First-principles data

| Crystal | Symmetry | System | Functional | Result | experiment |
|---|---|---|---|---|---|
| SnBaAg2Se4 | I222 | - | DFT-r2SCAN | volumetric mass density 5.71 g/cm³; formation energy with respect to competing phases -33 meV atom⁻¹; cohesive energy 3.52 eV/atom | density 5.941 g/cm³ (orthorhombic, X-ray density) |
| YbTiGe (ytterbium titanium germanide) | #129 | - | DFT-r2SCAN | volumetric mass density 7.71 g/cm³; formation energy with respect to competing phases 2 meV atom⁻¹; cohesive energy 4.22 eV/atom; DOS at the Fermi level 1.49 per eV per atom | - |
| P1 Rh4 Si3 | #146 | - | DFT-r2SCAN | volumetric mass density 8.45 g/cm³; formation energy with respect to competing phases 178 meV atom⁻¹; cohesive energy 5.54 eV/atom; DOS at the Fermi level 0.38 per eV per atom | - |
| NaV$_2$O$_4$ (sodium vanadium oxide) | #12 | - | DFT-PBE | volumetric mass density 3.79 g/cm³; formation energy with respect to competing phases 72 meV atom⁻¹; cohesive energy 5.70 eV/atom; DOS at the Fermi level 0.46 per eV per atom | - |
| SmCrS3 | Pnma | - | DFT-r2SCAN | volumetric mass density 5.29 g/cm³; formation energy with respect to competing phases 0 meV atom⁻¹ | - |
| CoO(OH) (cobalt oxyhydroxide) | #31 | no spin | r2SCAN+U | volumetric mass density 5.58 g/cm³ | CoO(OH) (R-3m): density 4.72 g/cm³ |
| RbCoF4 | Cm | - | r2SCAN+U | volumetric mass density 4.11 g/cm³; formation energy with respect to competing phases 74 meV atom⁻¹ | - |
| TaF$_5$ (tantalum pentafluoride) | #87 | - | r2SCAN+rVV10 | volumetric mass density 5.80 g/cm³; cohesive energy 5.55 eV/atom | TaF5 (C2/m): density 5 g/cm³ |
| NbNaTe2 | R3m | - | r2SCAN+rVV10 | volumetric mass density 6.15 g/cm³; formation energy with respect to competing phases 8 meV atom⁻¹; cohesive energy 3.99 eV/atom | - |
| LiY3SiSe7 | P63 | - | r2SCAN+rVV10 | volumetric mass density 5.20 g/cm³; formation energy with respect to competing phases -5 meV atom⁻¹; cohesive energy 4.90 eV/atom | - |
| BaTiOF4 | Pca21 | - | DFT-r2SCAN | volumetric mass density 4.34 g/cm³; formation energy with respect to competing phases 53 meV atom⁻¹; cohesive energy 5.73 eV/atom | - |
| DyPtSn | P-62m | - | DFT-r2SCAN | volumetric mass density 12.25 g/cm³; formation energy with respect to competing phases -153 meV atom⁻¹; DOS at the Fermi level 0.28 per eV per atom | - |
| NaVO$_3$ (sodium metavanadate) | #63 | - | r2SCAN+U | volumetric mass density 2.77 g/cm³; formation energy with respect to competing phases 11 meV atom⁻¹ | NaVO3 (β, metamunirite, Pnma): density 2.92 g/cm³ (calculated from unit cell, X-ray) |
| RhCuZn2 | Fm-3m | - | DFT-r2SCAN | volumetric mass density 9.56 g/cm³; cohesive energy 3.38 eV/atom; DOS at the Fermi level 0.39 per eV per atom | - |
| LiLaI$_2$ (lithium lanthanum iodide) | #166 | - | r2SCAN+rVV10 | volumetric mass density 5.64 g/cm³; formation energy with respect to competing phases 53 meV atom⁻¹; cohesive energy 3.47 eV/atom; DOS at the Fermi level 0.29 per eV per atom | - |
| CrFeP | Pnma | - | DFT-r2SCAN | volumetric mass density 6.71 g/cm³; formation energy with respect to competing phases -130 meV atom⁻¹; cohesive energy 4.36 eV/atom | - |